crystal, space group, method, result
B2 YAu, No. 221, PBEsol, conventional cell volume 44.64 Å³; number of atoms in the cell 2
La3Zn2Ge3, Cmcm, r2SCAN, volume of the unit cell 758.4 Å³; number of atoms in the cell 32
Ni2 Ta1 Te3, No. 11, r2SCAN+rVV10, unit-cell volume (12 atoms) 253.3 Å³
Bi1 Br1 Cd1 O2, No. 11, revPBE, unit cell volume (Z = 2) 234.7 Å³
Co2 Sm1 Sn4, No. 63, PBE, cell volume 581.0 Å³; number of atoms in the cell 28
Al1 Cu1 Mg2, No. 194, EAM (force field), unit cell volume 153.9 Å³; number of atoms in the cell 8
K3Mn2F7, I4/mmm, r2SCAN+U, conventional cell volume 377.5 Å³; number of atoms in the cell 24
Ga1 N1, -, PBEsol, unit cell volume 47.32 Å³; number of atoms in the cell 4; volume per atom 11.83 Å³
Ba1 S3 Sc2, No. 164, SevenNet-0 (machine-learned potential), unit cell volume (6 atoms) 133.0 Å³
Rh2 Sn1 Ti1, No. 139, r2SCAN, cell volume V (Z = 2) 124.1 Å³
Cu1 Pd1 Si4, No. 166, PET-OMat-S (machine-learned potential), volume of the conventional unit cell (hexagonal axes) 281.5 Å³; number of formula units Z 3; volume per atom 15.64 Å³
CaMgRh2Ge2, P-3m1, LDA, unit-cell volume 104.1 Å³; number of formula units Z 1
Te1 Zn1, -, r2SCAN+D3(BJ)-ATM, cell volume V (Z = 4) 225.3 Å³
P1 Pt1 Sb1, No. 198, HSE06, volume of the unit cell (12 atoms) 225.1 Å³
Br1 Ir1 Te1, No. 156, r2SCAN+D3(BJ), volume of the conventional unit cell 76.72 Å³; number of formula units Z 1
Ag3HfF7, Cm, r2SCAN, cell volume 317.7 Å³; number of atoms in the cell 22
Lu2 Nb1 O8 V1, No. 82, SevenNet-0 (machine-learned potential), volume of the conventional unit cell 285.3 Å³; number of formula units Z 2
Bi1 O3 Sc1, No. 161, PBE, cell volume (hexagonal axes) 422.7 Å³; number of formula units Z 6
Ag2 Hg1 Se3 Si1 Te1, No. 8, r2SCAN+rVV10, cell volume 422.2 Å³; number of atoms in the cell 16
ZrPtZn, Cmcm, r2SCAN, cell volume (Z = 4) 208.6 Å³
2H beta-GaSe, -, PBEsol+D3(BJ), cell volume V (8 atoms) 185.9 Å³
Sr2MnCoO6, P4/mmm, PBEsol, volume of the conventional unit cell 108.0 Å³; number of formula units Z 1
Ge1 Ir1 Y1, No. 62, r2SCAN+SOC, unit cell volume (12 atoms) 223.9 Å³
Ag1 Mg1 Sn2 Sr1, No. 119, r2SCAN, unit cell volume 265.3 Å³; number of atoms in the cell 10; volume per atom 26.53 Å³
Al1 Ga2 N3, No. 156, PBE+D3(BJ), unit cell volume (12 atoms) 127.0 Å³
Ca2 Co1 O4, No. 62, r2SCAN, unit cell volume 388.6 Å³; number of atoms in the cell 28
N1 Rb3, No. 221, CHGNet 0.3.0 (machine-learned potential), volume of the conventional unit cell (Z = 1) 210.1 Å³
Ag1 As2 In3 Te2, No. 115, PET-OMat-S (machine-learned potential), cell volume V (8 atoms) 257.9 Å³
pyrite-type PtSb2, Pa-3, RPBE, conventional cell volume (12 atoms) 287.2 Å³
C1 Sn1, No. 156, PBE, unit-cell volume 101.5 Å³; number of formula units Z 3
Al5 Mn4 Ta6, No. 136, PBE, unit cell volume 468.6 Å³; number of atoms in the cell 30
D019 Fe3Ge, No. 194, MACE-MPA-0 (machine-learned potential), volume of the unit cell (8 atoms) 96.68 Å³